Computed values

At the r2SCAN level, NiRuPt2 [I4/mmm] shows an energy above the ground-state hull of 86 meV per atom, an energy of cohesion of 5.59 eV per atom, a DOS(E_F) of 0.90 per eV per atom, an unenhanced Sommerfeld coefficient γ of 8.48 mJ/(mol K²), a density of 16.65 g/cm^3 and a ΔH_f (incl. SOC) of -0.006 eV per atom. At the r2SCAN level, CaHf2Pt2 [I4/mmm] shows an energy above the ground-state hull of 50 meV per atom, an energy of cohesion of 6.18 eV per atom, a DOS(E_F) of 0.37 per eV per atom, an unenhanced Sommerfeld coefficient γ of 4.40 mJ/(mol K²), a density of 11.56 g/cm^3 and a ΔH_f (incl. SOC) of -0.949 eV per atom.